Calculated properties

| formula | space group | method | minimum direct VB1–VB2 splitting near the VBM [eV] | lowest hole effective mass in any crystal direction [mₑ] | largest principal effective mass of holes [mₑ] | splitting between the top two valence bands at the VBM [eV] |
|---|---|---|---|---|---|---|
| PoO2 | P-3m1 | r2SCAN+D4 | 1.41 | 1.05 | 4.06 | 1.48 |